Simulation summary

Task: estimate the HSE06 result for C₁₂H₈CuMo₃N₄O₁₁ (space group P1̄).
Answer: theoretical least direct gap 3.75 eV

Task: estimate the r2SCAN result for the cubic SRO (2 1 0) surface (terminated by SrO over RuO₂).
Answer: work function 2.6 eV
In experiments on SrRuO3 (perovskite, Pnma), the work function is 5.2 eV.

Q: What does revPBE+D3 give for CoFe2O4 (space group Imma) (remark: D3 may have made this false; in the model cell's axes, which needn't be the real crystal's)?
A: The elastic constant C11 is 272 GPa, the elastic constant C12 is 121 GPa, the elastic constant C13 is 139 GPa, the elastic constant C33 is 229 GPa, the elastic constant C44 is 57.2 GPa and the elastic constant C66 is 45.4 GPa.

Task: estimate the r2SCAN+rVV10 result for H₂INaS (space group Pmma).
Answer: energy above hull 26 meV/atom, cohesive energy 2.74 eV/atom, density 2.61 g/cm³ and formation energy with spin-orbit coupling -0.663 eV/atom